crystal, space group, system, method, remark, result
"a-SiO2-CaO (44 mol% CaO, balance SiO2)", -, -, r2SCAN+rVV10, a learned potential made the glass, electronic dielectric constant 2.56; static dielectric constant 7.91
CsGdSiS4, P212121, at 600 K, r2SCAN+rVV10, -, cubic forces at classical thermal displacements percent of harmonic 25; four phonon percent of heat carrying phonons scattering 16; tunnelling percent of conductivity 25